compound & space group & system & theory & remark & result \\
\hline
calcium zirconium oxide & R3c, no. 161 & valence-band holes & HSE06 + spin-orbit coupling & - & Seebeck coefficient at 900 K and a carrier concentration of 1e+18 cm⁻³ 907 uV/K; Seebeck coefficient at 900 K and a carrier concentration of 1e+19 cm⁻³ 709 uV/K; Seebeck coefficient at 900 K and a carrier concentration of 1e+20 cm⁻³ 511 uV/K; Seebeck coefficient at 900 K and a carrier concentration of 1e+21 cm⁻³ 313 uV/K \\
BaVO2(AsO4) & P21/c & holes & r²SCAN + spin-orbit coupling & - & Seebeck coefficient at 900 K and a carrier concentration of 1e+18 cm⁻³ 799 uV/K; Seebeck coefficient at 900 K and a carrier concentration of 1e+19 cm⁻³ 601 uV/K; Seebeck coefficient at 900 K and a carrier concentration of 1e+20 cm⁻³ 402 uV/K; Seebeck coefficient at 900 K and a carrier concentration of 1e+21 cm⁻³ 203 uV/K \\
HgGaSbTe & R3m, no. 160 & valence-band holes & r²SCAN + spin-orbit coupling & The undoped crystal's own electrons and holes change the coefficient by 10 μV/K or more up to 10¹⁸ per cm³ at 300 K, up to 10¹⁹ at 600 K and up to 10²⁰ at 900 K, and the second set's often at heavier doping and lower temperature too. Those values, of which some even have their sign reversed, hang on the gap, and on giving electrons and holes the same relaxation time. r2SCAN can close a real gap. HSE06 gives these bands a gap of 0.01 eV & Seebeck coefficient at 900 K and a carrier concentration of 1e+18 cm⁻³ -92 uV/K; Seebeck coefficient at 900 K and a carrier concentration of 1e+19 cm⁻³ -16 uV/K; Seebeck coefficient at 900 K and a carrier concentration of 1e+20 cm⁻³ 162 uV/K \\
Ga$_{2}$GeO$_{4}$ & Ama2, no. 40 & valence-band holes & r²SCAN + spin-orbit coupling & - & Seebeck coefficient at 900 K and a carrier concentration of 1e+18 cm⁻³ 813 uV/K; Seebeck coefficient at 900 K and a carrier concentration of 1e+19 cm⁻³ 615 uV/K; Seebeck coefficient at 900 K and a carrier concentration of 1e+20 cm⁻³ 417 uV/K; Seebeck coefficient at 900 K and a carrier concentration of 1e+21 cm⁻³ 220 uV/K \\